First-principles data

r²SCAN+rVV10 with HSE06 band edges predicts that N on Te's site in Sb2Te2S (space group R-3m) (in the growth that favours it most) has a formation energy with Fermi level at valence band top (charge 0) of 2.76 eV and a formation energy with Fermi level at valence band top (charge -1) of 2.76 eV.
r²SCAN with HSE06 band edges predicts that interstitial H in β-Ga2O3 (space group C2/m) (in the growth that favours it most) has a formation energy with Fermi level at valence band top (charge +1) of -2.18 eV, a formation energy with Fermi level at valence band top (charge 0) of 1.97 eV and a formation energy with Fermi level at valence band top (charge -1) of 6.41 eV.
r²SCAN with HSE06 band edges predicts that an aluminum-on-zirconium substitution in La4Zr3O12 (lanthanum zirconium oxide) (space group P1) (site 1a at 0.72 0.41 0.88, in the growth that favours it most) has a formation energy with Fermi level at valence band top (charge 0) of 2.53 eV and a formation energy with Fermi level at valence band top (charge -1) of 3.89 eV.
r²SCAN with HSE06 band edges predicts that an indium-on-cadmium substitution in Ag3BiCd2O6 (silver bismuth cadmium oxide) (space group C2/m) (in equilibrium with the phases into which the crystal would decompose) (remark: further charges may be stable) has a formation energy with Fermi level at valence band top (charge -1) of 1.05 eV.
r²SCAN with HSE06 band edges predicts that Bi vacancy in BiRhS (space group P213) (in the growth that favours it most) (remark: further charges may be stable) has a formation energy with Fermi level at valence band top (charge +2) of 2.09 eV, a formation energy with Fermi level at valence band top (charge +1) of 2.32 eV, a formation energy with Fermi level at valence band top (charge 0) of 2.91 eV and a formation energy with Fermi level at valence band top (charge -1) of 3.74 eV.
r²SCAN+rVV10 with HSE06 band edges gives Pb vacancy in PbSe (space group Cmcm) (in the growth that favours it most) (remark: further charges may be stable) a formation energy with Fermi level at valence band top (charge +2) of 0.45 eV, a formation energy with Fermi level at valence band top (charge +1) of 1.24 eV, a formation energy with Fermi level at valence band top (charge 0) of 1.08 eV and a formation energy with Fermi level at valence band top (charge -2) of 1.59 eV.
r²SCAN with HSE06 band edges gives a fluorine-on-oxygen substitution in HfGe2O6 (space group C2/c) (site 8f at 0.13 0.49 0.95, in the growth that favours it most) (remark: further charges may be stable) a formation energy with Fermi level at valence band top (charge +1) of -2.71 eV, a formation energy with Fermi level at valence band top (charge 0) of 2.20 eV and a formation energy with Fermi level at valence band top (charge -1) of 5.26 eV.
r²SCAN with HSE06 band edges predicts that a vacant iron site in FeSi4P4 (space group P1) (in the growth that favours it most) has a formation energy with Fermi level at valence band top (charge 0) of 2.85 eV, a formation energy with Fermi level at valence band top (charge -1) of 4.29 eV and a formation energy with Fermi level at valence band top (charge -2) of 6.03 eV.
r²SCAN+rVV10 with HSE06 band edges predicts that a silicon antisite on the selenium site in Ba2SiSe4 (space group P2_1/m) (site 2e at 0.59 0.25 0.36, in the growth that favours it most) has a formation energy with Fermi level at valence band top (charge +2) of 1.07 eV, a formation energy with Fermi level at valence band top (charge +1) of 1.57 eV, a formation energy with Fermi level at valence band top (charge 0) of 2.92 eV, a formation energy with Fermi level at valence band top (charge -1) of 4.77 eV and a formation energy with Fermi level at valence band top (charge -2) of 7.28 eV.
r²SCAN with HSE06 band edges predicts that a strontium-on-silver substitution in AgZn2GaSe4 (silver zinc gallium selenide) (space group I-42m) (in the growth that favours it most) has a formation energy with Fermi level at valence band top (charge +1) of 0.68 eV and a formation energy with Fermi level at valence band top (charge 0) of 2.50 eV.
r²SCAN with HSE06 band edges predicts that the zinc self-interstitial in LiNbO3-type ZnTiO3 (space group R3c) (in the growth that favours it most) (remark: further charges may be stable) has a formation energy with Fermi level at valence band top (charge +2) of -4.27 eV.
r²SCAN with HSE06 band edges predicts that In vacancy in InN (space group F-43m) (in equilibrium with the phases into which the crystal would decompose) (remark: further charges may be stable) has a formation energy with Fermi level at valence band top (charge +3) of 3.65 eV and a formation energy with Fermi level at valence band top (charge +2) of 3.49 eV.